{"formula": "Cu₂Ga₂Se₃S", "sg": "C2, #5", "xc": "AM05+U", "unit cell volume [Å³]": 332.8, "number of formula units Z": 2, "volume per atom [Å³]": 20.80}
{"formula": "In₂AlGaSe₆", "sg": "P1, #1", "xc": "r2SCAN", "unit cell volume [Å³]": 275.5, "number of formula units Z": 1}
{"formula": "VPdPt", "sg": "Cmcm, #63", "xc": "r2SCAN", "unit cell volume [Å³]": 173.0, "number of formula units Z": 4}
{"formula": "HfZrTi₂O₈", "sg": "Pm, #6", "xc": "PBEsol", "unit cell volume [Å³]": 224.1, "number of atoms in the cell": 12, "volume per atom [Å³]": 18.68}
{"formula": "La2NiIr", "sg": "Amm2", "xc": "r2SCAN", "unit cell volume [Å³]": 187.2, "number of formula units Z": 2}
{"formula": "KNbO3", "sg": "Amm2", "xc": "MACE-MPA-0+D3(BJ) (machine-learned potential)", "unit cell volume (Z = 2) [Å³]": 133.6}
{"formula": "Sc6Sn2As", "sg": "P-62m", "xc": "HSEsol", "unit cell volume (Z = 1) [Å³]": 194.6, "volume per atom [Å³]": 21.63}
{"formula": "Ir₂Co₄Pt", "sg": "C2, #5", "xc": "r2SCAN", "unit cell volume (Z = 2) [Å³]": 180.0}
{"formula": "Cu₄ZnHgSn₂Se₆Te₂", "sg": "Cm, #8", "xc": "PET-OMAD-S (machine-learned potential)", "unit cell volume [Å³]": 788.9, "number of atoms in the cell": 32}
{"formula": "GaSbO4", "sg": "P21/c", "xc": "r2SCAN", "unit cell volume (12 atoms) [Å³]": 129.8}
{"formula": "double perovskite La₂MgZrO₆", "xc": "r2SCAN", "unit cell volume (Z = 2) [Å³]": 265.8}
{"formula": "VTaCB", "sg": "P-6m2, #187", "xc": "BLYP", "unit cell volume (Z = 1) [Å³]": 52.40}
{"formula": "Cu₄ZnTa₃O₁₂", "sg": "R3, #146", "xc": "r²SCAN+U", "unit cell volume (hexagonal axes) [Å³]": 652.2, "number of formula units Z": 3, "volume per atom [Å³]": 10.87}
{"formula": "CuInGa₄Se₈", "sg": "P-42m, #111", "xc": "PET-OMAD-S (machine-learned potential)", "unit cell volume (Z = 1) [Å³]": 335.1}
{"formula": "rock-salt ZrC", "sg": "Fm-3m, #225", "xc": "PBEsol, at 300 K with vibrations, on the crystal relaxed again in that", "unit cell volume (8 atoms) [Å³]": 102.6}
{"formula": "HgZnTe₂", "sg": "I-42d, #122", "xc": "HSE06+D3", "unit cell volume [Å³]": 484.2, "number of atoms in the cell": 16, "volume per atom [Å³]": 30.26}
{"formula": "Pd4Ni5", "sg": "I4/mmm", "xc": "EAM (force field)", "unit cell volume [Å³]": 231.6, "number of atoms in the cell": 18, "volume per atom [Å³]": 12.87}
{"formula": "Sc₃Pd₂Al₃Si", "sg": "P-62m, #189", "xc": "PBEsol", "unit cell volume [Å³]": 155.0, "number of formula units Z": 1}
{"formula": "In₂Al₃", "sg": "P-1, #2", "xc": "PBEsol", "unit cell volume [Å³]": 102.3, "number of formula units Z": 1, "volume per atom [Å³]": 20.45}
{"formula": "SnC", "sg": "P6₃mc, #186", "xc": "PBE", "unit cell volume [Å³]": 131.5, "number of atoms in the cell": 8}
{"formula": "CuInAsCl", "sg": "R3m, #160", "xc": "PBEsol", "unit cell volume (hexagonal axes) [Å³]": 295.9, "number of atoms in the cell": 12}
{"formula": "BaAuSiGe2", "sg": "I4mm", "xc": "HSE06", "unit cell volume [Å³]": 217.3, "number of formula units Z": 2}
{"formula": "Mn2RuPt", "sg": "Fm-3m", "xc": "PBE", "unit cell volume (Z = 4) [Å³]": 225.9, "volume per atom [Å³]": 14.12}
{"formula": "orthorhombic HgO", "xc": "PBE+D3(BJ)", "unit cell volume [Å³]": 134.6, "number of atoms in the cell": 8, "volume per atom [Å³]": 16.83}
{"formula": "Rb₂SiSb₂", "sg": "Ibam, #72", "xc": "PBEsol", "unit cell volume [Å³]": 761.8, "number of formula units Z": 4}
{"formula": "NiZnAl₂", "sg": "P2₁/m, #11", "xc": "PBE", "unit cell volume [Å³]": 114.8, "number of formula units Z": 2}
{"formula": "HfFeRhAl", "sg": "F-43m, #216", "xc": "r2SCAN", "unit cell volume [Å³]": 228.5, "number of formula units Z": 4}
{"formula": "CuPt-ordered Ga₂PAs", "xc": "WC", "unit cell volume (hexagonal axes) [Å³]": 262.0, "number of formula units Z": 3}
{"formula": "BaCaGaF₇", "sg": "P2/c, #13", "xc": "r2SCAN", "unit cell volume [Å³]": 556.0, "number of formula units Z": 4}
{"formula": "SrAuO2", "sg": "Cmmm", "xc": "MACE-MPA-0 (machine-learned potential)", "unit cell volume (Z = 4) [Å³]": 257.6}
{"formula": "KAlSn5", "sg": "C2", "xc": "r²SCAN+rVV10", "unit cell volume (14 atoms) [Å³]": 454.0}
{"formula": "hexagonal WSi₂", "xc": "optB88-vdW", "unit cell volume [Å³]": 124.1, "number of formula units Z": 3}